{"formula": "VNb2O6", "sg": "P4_2/mnm", "xc": "r2SCAN+U", "net magnetic moment [μB/formula unit]": 0.00}
{"formula": "SnLaTe", "sg": "I4/mmm", "xc": "GGA-PBE", "net moment per formula unit [μB]": 0.00}
{"formula": "SnCuLa2O6", "sg": "P2_1/c", "xc": "r²SCAN", "magnetic moment [μB per formula unit]": 0.00}
{"formula": "EuI2", "sg": "Pnma", "xc": "DD-r2SCANH", "total magnetic moment per formula unit [μB]": 7.00}
{"formula": "ULa2Cs2S6", "sg": "C2/m", "xc": "r2SCAN+rVV10", "magnetic moment per formula unit [μB]": 0.00}
{"formula": "Al6Cu3Mn", "sg": "P3m1", "xc": "HSE12s", "remark": "another spin order may be lower", "magnetic moment [μB per formula unit]": 2.83}
{"formula": "Na2Bi2Al2O7", "sg": "P-3", "xc": "r²SCAN", "total spin moment [μB per formula unit]": 0.00}
{"formula": "Be2CsBr2F3", "sg": "P-3m1", "xc": "HSE06", "net magnetic moment [μB/formula unit]": 0.00}
{"formula": "SnPtBa3", "sg": "Pnma", "xc": "r²SCAN", "magnetic moment [μB per formula unit]": 0.00}
{"formula": "MnCsO4", "sg": "I4_1/amd", "xc": "r²SCAN", "net magnetic moment [μB per formula unit]": 0.00}
{"formula": "BeNiTa4H", "sg": "I222", "xc": "r²SCAN", "total spin moment per formula unit [μB]": 0.00}
{"formula": "VMgPI", "sg": "P4/mmm", "xc": "GGA-PBEsol", "total magnetic moment [μB/formula unit]": 0.00}